Calculated properties

crystal; space group; functional; 11 component of the elastic stiffness tensor in Voigt notation [GPa]; 12 component of the elastic stiffness tensor in Voigt notation [GPa]; 13 component of the elastic stiffness tensor in Voigt notation [GPa]; 33 component of the elastic stiffness tensor in Voigt notation [GPa]; 44 component of the elastic stiffness tensor in Voigt notation [GPa]; 14 component of the elastic stiffness tensor in Voigt notation [GPa]
rhombohedral Ag6ZrF12; R-3; r²SCAN; 69.9; 50.9; 53.0; 86.6; 8.5; -0.6